{"compound": "Co4Ir", "space_group": "#87", "method": "r2SCAN", "total spin moment [μB/formula unit]": 8.63}
{"compound": "nepheline (NaAlSiO4)", "space_group": "#173", "method": "r2SCAN", "total magnetic moment [μB per formula unit]": 0.00}
{"compound": "2H-WTe2", "space_group": "P63/mmc", "method": "rev-vdW-DF2", "net magnetic moment per formula unit [μB]": 0.00}
{"compound": "IrPt6CuSi4", "space_group": "#111", "method": "r2SCAN", "net magnetic moment per formula unit [μB]": 0.00}
{"compound": "Mn4Fe5", "space_group": "I4/mmm", "method": "r2SCAN", "total spin moment [μB/formula unit]": 2.51}
{"compound": "CoPt5Ni4", "space_group": "P4/mmm", "method": "HSE06", "remark": "another spin order may be lower", "total magnetic moment per formula unit [μB]": 8.41}
{"compound": "Cs3Np3ZrSe8", "space_group": "#166", "method": "r2SCAN+rVV10", "magnetic moment [μB per formula unit]": 12.0}
{"compound": "Co3Ga", "space_group": "#221", "method": "OFR2", "net magnetic moment [μB/formula unit]": 4.10}
{"compound": "HfTaN2", "space_group": "Pbcm", "method": "r2SCAN", "total magnetic moment [μB per formula unit]": 0.00}
{"compound": "hexagonal iron(II) telluride", "space_group": "#194", "method": "PBE", "remark": "other calculations of this phase find no net moment", "total spin moment per formula unit [μB]": 1.97}
{"compound": "LiCoSn4", "space_group": "#140", "method": "PBE", "magnetic moment per formula unit [μB]": 0.00}
{"compound": "CoO(OH) (cobalt oxide hydroxide)", "space_group": "#62", "method": "r2SCAN+rVV10", "magnetic moment [μB/formula unit]": 0.00}
{"compound": "Mo3O2S4", "space_group": "#8", "method": "r2SCAN", "total magnetic moment [μB per formula unit]": 0.00}
{"compound": "Sr4Ce3PuN8", "space_group": "#166", "method": "r2SCAN", "total spin moment [μB per formula unit]": 4.0}
{"compound": "ZrTiC", "space_group": "#74", "method": "PBEsol", "magnetic moment [μB per formula unit]": 0.00}
{"compound": "CBi", "space_group": "#147", "method": "r2SCAN+rVV10", "magnetic moment [μB/formula unit]": 0.00}
{"compound": "RbBiHf2O6", "space_group": "#99", "method": "HSEsol", "magnetic moment [μB/formula unit]": 0.00}
{"compound": "WNi4", "space_group": "#87", "method": "r2SCAN", "magnetic moment [μB/formula unit]": 0.00}
{"compound": "Bi2Al4O9", "space_group": "Pbam", "method": "PBEsol", "magnetic moment per formula unit [μB]": 0.00}
{"compound": "Cs2Hg3I8", "space_group": "#8", "method": "r2SCAN+rVV10", "magnetic moment [μB/formula unit]": 0.00}
{"compound": "Sc3CrO6", "space_group": "R-3", "method": "r2SCAN+U", "remark": "the magnetic order is undecided", "net magnetic moment [μB per formula unit]": 3.0}
{"compound": "K3P (potassium phosphide)", "space_group": "#194", "method": "HSE06", "net magnetic moment [μB/formula unit]": 0.00}
{"compound": "GeMoTe3", "space_group": "R-3", "method": "HSE06", "remark": "another spin order may be lower", "total spin moment [μB/formula unit]": 3.0}
{"compound": "CuSi23O48", "space_group": "C2", "method": "r2SCAN0", "remark": "the magnetic order is undecided", "net magnetic moment [μB per formula unit]": 3.00}